monoclinic Y₆SiTe₅ (C2/m)
functional: r2SCAN+rVV10
unscreened plasma energy of free electrons: 3.31 eV
least unscreened plasma energy over polarisations: 3.13 eV
lowest plasmon: 15.82 eV
sunlight absorbed by an opaque piece: 60 %
daylight through a 10 nm film: 58 %
width of hyperbolic range: 0.00 eV

trigonal MgSc₂S₃ (P3̄m1)
functional: r²SCAN
unscreened plasma energy of free electrons: 3.19 eV
least unscreened plasma energy over polarisations: 1.03 eV
lowest plasmon: 2.47 eV
width of clear window above plasmon: 0.00 eV
sunlight absorbed by an opaque piece: 51 %

Ca2Au3In4 (Pnma)
functional: r²SCAN
unscreened plasma energy of free electrons: 3.41 eV
least unscreened plasma energy over polarisations: 2.94 eV
lowest plasmon: 10.99 eV
plasmonic quality −ε1/ε2 at 633 nm: 0.25
sunlight absorbed by an opaque piece: 35 %
daylight through a 10 nm film: 21 %

rhombohedral Y₂Ag₃Cd₃ (R3m)
functional: r²SCAN
unscreened plasma energy of free electrons: 4.43 eV
least unscreened plasma energy over polarisations: 4.36 eV
lowest plasmon: 10.62 eV
plasmonic quality −ε1/ε2 at 633 nm: 0.80
sunlight absorbed by an opaque piece: 39 %
daylight through a 10 nm film: 45 %